First-principles data

InPS<sub>4</sub> in I-4 | r2SCAN meta-GGA | volume of the unit cell 299.4 Å³ | number of formula units Z 2
Fe<sub>2</sub>PtPdNi<sub>4</sub> in Pmmm | MACE-MPA-0 (machine-learned potential) | unit-cell volume (8 atoms) 99.93 Å³
BaCd<sub>2</sub>PSb in P3m1 | DFT (PBEsol) | volume of the unit cell (Z = 1) 141.4 Å³ | volume per atom 28.27 Å³
S in P3221 | r²SCAN+rVV10 | unit cell volume (9 atoms) 213.8 Å³